First-principles data

1. alpha-Al₂O₃ (R3̄c, No. 167), La incorporated on the Al sublattice complexed with Mg incorporated on the Al sublattice: r²SCAN lowest energy found relative to the nearest-neighbour configuration for defects 3.85 Å apart in charge state -1 -0.13 eV
2. Ge-I, Al substitutional complexed with a P substitutional: r²SCAN lowest energy found relative to the nearest-neighbour configuration for defects 4.01 Å apart in charge state 0 0.42 eV, lowest energy found relative to the nearest-neighbour configuration for defects 4.71 Å apart in charge state 0 0.48 eV, lowest energy found relative to the nearest-neighbour configuration for defects 5.68 Å apart in charge state 0 0.50 eV
3. wurtzite AlN (P6₃mc, No. 186), Ga incorporated on the Al sublattice complexed with Sc incorporated on the Al sublattice: r²SCAN lowest energy found relative to the nearest-neighbour configuration for defects 4.37 Å apart in charge state 0 -0.01 eV
4. B4 ZnO, Ag incorporated on the Zn sublattice complexed with the O vacancy: r²SCAN lowest energy found relative to the nearest-neighbour configuration for defects 3.23 Å apart in charge state +1 0.90 eV, lowest energy found relative to the nearest-neighbour configuration for defects 3.79 Å apart in charge state +1 1.08 eV, lowest energy found relative to the nearest-neighbour configuration for defects 4.57 Å apart in charge state +1 1.00 eV
5. cubic GaP, Mg incorporated on the Ga sublattice complexed with O incorporated on the P sublattice: r²SCAN lowest energy found relative to the nearest-neighbour configuration for defects 4.52 Å apart in charge state 0 1.10 eV
6. anatase (TiO₂), Al incorporated on the Ti sublattice complexed with F incorporated on the O sublattice: r²SCAN lowest energy found relative to the nearest-neighbour configuration for defects 3.87 Å apart in charge state 0 0.18 eV, lowest energy found relative to the nearest-neighbour configuration for defects 4.24 Å apart in charge state 0 0.19 eV, lowest energy found relative to the nearest-neighbour configuration for defects 4.27 Å apart in charge state 0 0.19 eV